tetragonal MoGa$_{2}$B (space group P4/nmm, No. 129) by DFT (r2SCAN) -> magnetic moment per formula unit 0.00 μB
trigonal Li$_{3}$PdHF$_{2}$ (space group P3m1, No. 156) by DFT (r2SCAN) -> magnetic moment 0.00 μB per formula unit